Simulation summary

| formula | space group | case | theory | result |
|---|---|---|---|---|
| Ca2 Na1 | P4/nmm, No. 129 | - | DFT-r2SCAN | bulk modulus 13 GPa |
| In4 Rh2 Sc5 | Pbam, No. 55 | - | DFT-r2SCAN | mean Bader basin volume (Sc) 12.1 Å³; mean Bader basin volume (Rh) 24.8 Å³; mean Bader basin volume (In) 28.7 Å³ |
| Y4RuZn3 | P4/mmm | - | DFT-r2SCAN | plasma frequency 3.99 eV; rms Fermi velocity 4.31 ×10⁵ m/s; resistivity times mean free path 14.0 ×10⁻¹⁶ Ω m²; lowest plasma frequency 3.54 eV; highest plasma frequency 4.20 eV; resistivity times mean free path along best axis 12.8 ×10⁻¹⁶ Ω m² |
| Ba1 Ca1 F2 | R3̄m, No. 166 | (101̄0) surface plane, d_slab = 3.8 Å | HSEsol | work function 2.42 eV |
| Cs1 Mn1 P2 S7 | C2, No. 5 | - | r2SCAN+rVV10 | mean Bader charge (Cs) 0.85 e; mean Bader charge (Mn) 1.35 e; mean Bader charge (P) 1.69 e; mean Bader charge (S) -0.80 e |
| Cl2 Ge1 Y2 | R3̄m, No. 166 | sheet, 2-layer | r2SCAN+D3(BJ) | cleavage energy 0.22 J/m² |
| Mg4Rh3 | I4/mmm | - | DFT-r2SCAN | interband ε2 (0.5 eV) 54; interband ε2 (0.75 eV) 23; interband ε2 (1 eV) 16; interband ε2 (1.25 eV) 14; interband ε2 (1.5 eV) 16; interband ε2 (2 eV) 12 |
| Au1 Pd2 Rh1 | R3̄m, No. 166 | - | DFT-r2SCAN | log moment slope with log volume 1.48; hydrostatic bulk modulus 182 GPa |